Q: What does r2SCAN give for VRuAs (F-43m)?
A: The net magnetic moment is 0.00 μB/formula unit.

Task: estimate the r2SCAN+rVV10 result for MnCoP8 (C2).
Answer: net magnetic moment 0.00 μB/formula unit

Q: What does N12 give for V2ZrCo3 (P4/mmm) (remark: another spin order may be lower)?
A: The net magnetic moment is 1.49 μB/formula unit.

Task: estimate the r2SCAN+rVV10 result for K3Pt4Tl4 (I-43m).
Answer: net magnetic moment 0.00 μB/formula unit